Calculated properties

monoclinic HfO2 [P21/c], C on O's site next to W on Hf's site | hybrid DFT (HSE06) (remark: the host may rearrange around C_O–W_Hf(+8); C_O–W_Hf(+8) may not be converged; the host may rearrange around C_O–W_Hf(+7); C_O–W_Hf(+7) may not be converged; C_O–W_Hf can rearrange into a lower defect) | (8+/7+) CTL above the VBM 1.43 eV | (8+/7+) CTL below the CBM 4.26 eV
orthorhombic S3TaTl [Pnma], interstitial H atom | DD-RSH-CAM | (1+/0) CTL above the VBM 1.16 eV | (1+/0) CTL below the CBM 0.00 eV
orthorhombic CaO5Se2 [Pbca], F incorporated on the O sublattice, 8c site (0.1, 0.52, 0.18) | r²SCAN with HSE06 band edges (remark: further charges may be stable) | (1+/0) CTL above the VBM 2.23 eV | (1+/0) CTL below the CBM 2.67 eV | (0/1−) CTL above the VBM 2.85 eV | (0/1−) CTL below the CBM 2.05 eV
monoclinic Ga2O3, complex formed by a vacancy on the Ga sublattice and F incorporated on the O sublattice | DFT (r2SCAN) | (1+/0) CTL above the VBM 0.16 eV | (0/1−) CTL above the VBM 0.47 eV | (1−/2−) CTL above the VBM 1.28 eV